Calculated properties

r²SCAN predicts that Yb (#225) has a K_0 of 21 GPa. When Yb (Fm-3m) is measured, the bulk modulus is 13.3 GPa (298 K, isothermal).
r²SCAN gives Cu1 Eu1 H3 (#221) a K_0 of 80 GPa.